Formula & Symmetry & System & Theory & Remark & Result \\
\hline
NiCo2V3Si3 & No. 38 & double counting: fixed, bands: pbesol, kelvin: 600 & PBEsol+DMFT at 600 K with a fixed double counting & - & magnetic ions' share of the states at the poorer edge of the gap by DMFT, taken as 0 if there is no gap or a wide band sets it 0.00 %; electronic heat capacity coefficient by DMFT 39.6 mJ/(mol K²) \\
SrLaNi2Ge4 & Amm2 & - & DFT (r2SCAN) & - & energy above hull 1 meV/atom; cohesive energy 4.50 eV/atom; states at Fermi level 0.43 per eV per atom; unenhanced Sommerfeld coefficient 8.00 mJ/(mol K²); density 6.75 g/cm³ \\
Al2GaY & No. 123 & - & DFT (r2SCAN) & - & energy above hull 61 meV/atom; cohesive energy 4.00 eV/atom; states at Fermi level 0.35 per eV per atom; unenhanced Sommerfeld coefficient 3.32 mJ/(mol K²); density 4.64 g/cm³ \\
ZnCu2RuSc4 & No. 166 & - & DFT (r2SCAN) & - & energy above hull 6 meV/atom; cohesive energy 4.37 eV/atom; states at Fermi level 0.63 per eV per atom; unenhanced Sommerfeld coefficient 11.92 mJ/(mol K²); density 5.72 g/cm³ \\
CuSbS3 & No. 148 & - & r2SCAN+rVV10 & - & vibrational entropy (50 K) 15.0 J/(mol K); vibrational entropy (100 K) 46.0 J/(mol K); vibrational entropy (200 K) 104.0 J/(mol K); vibrational entropy (298 K) 147.0 J/(mol K); vibrational entropy (600 K) 229.5 J/(mol K); vibrational entropy (1000 K) 292.0 J/(mol K) \\
Pd3Mg2Sc3 & No. 193 & - & r2SCAN, harmonic & - & ratio of the lowest phonon gap's upper edge to its lower (1 if there is no gap) by r2SCAN 1; zero-point energy by r2SCAN 29.5 meV per atom; vibrational entropy at 298 K by r2SCAN 282.4 J/(mol K) \\
Zr3Ir2In3 & P-62m & - & DFT (r2SCAN) & - & energy above hull 0.0 meV/atom; cohesive energy 5.55 eV/atom; states at Fermi level 0.31 per eV per atom; unenhanced Sommerfeld coefficient 5.84 mJ/(mol K²); density 10.32 g/cm³; formation energy with spin-orbit coupling -0.730 eV/atom \\
Zr3TiVAg & I4/mmm & - & PBEsol+DMFT & - & electronic heat capacity coefficient γ 26.964 mJ/(mol K²) \\
PdTa3 & No. 223 & - & PBEsol+DMFT & - & electronic heat capacity coefficient γ 7.860 mJ/(mol K²) \\
Co4RhTi & No. 216 & - & PBEsol+DMFT & - & electronic heat capacity coefficient γ 78.42 mJ/(mol K²) \\
Ti2Y2Ge2N & No. 139 & - & DFT (r2SCAN) & - & energy above hull 4 meV/atom; cohesive energy 5.54 eV/atom; states at Fermi level 0.54 per eV per atom; unenhanced Sommerfeld coefficient 8.96 mJ/(mol K²); density 5.62 g/cm³ \\
SrGaTaO5 & C2/c & - & r2SCAN, harmonic & - & ratio of the lowest phonon gap's upper edge to its lower (1 if there is no gap) by r2SCAN 1.03; zero-point energy by r2SCAN 65.1 meV per atom; vibrational entropy at 298 K by r2SCAN 168.8 J/(mol K) \\
InCoAgF6 & No. 163 & - & r2SCAN+U & - & isochoric heat capacity (50 K) 54.9 J/(mol K); isochoric heat capacity (100 K) 108.0 J/(mol K); isochoric heat capacity (200 K) 171.0 J/(mol K); isochoric heat capacity (298 K) 196.2 J/(mol K); isochoric heat capacity (600 K) 216.9 J/(mol K); isochoric heat capacity (1000 K) 221.4 J/(mol K) \\
NiSbF5 & P-1 & - & r2SCAN+U & - & vibrational entropy (50 K) 19.6 J/(mol K); vibrational entropy (100 K) 57.4 J/(mol K); vibrational entropy (200 K) 128.1 J/(mol K); vibrational entropy (298 K) 184.1 J/(mol K); vibrational entropy (600 K) 296.1 J/(mol K); vibrational entropy (1000 K) 382.9 J/(mol K) \\
glassy (SrO)0.462(Ta2O5)0.183(ZrO2)0.355 & - & - & r2SCAN+rVV10 & a learned potential made the glass & vibrational entropy at 300 K 2.68 k_B per atom; zero-point energy 63.4 meV/atom \\
Nb2V3Mo2 & R-3m & (10-11) surface, 7.5 Å film & PBEsol+DMFT & - & electronic heat capacity coefficient γ 21.140 mJ/(mol K²) \\